First-principles data

At the PBEsol level, AuO in P42/mmc shows a min. optical phonon freq. at Γ (imag. as negative) of 104.0 cm⁻¹.

According to MACE-MPA-0 (machine-learned potential), Pd8Mn in I4/mmm has a min. optical phonon freq. at Γ (imag. as negative) of 100.1 cm⁻¹.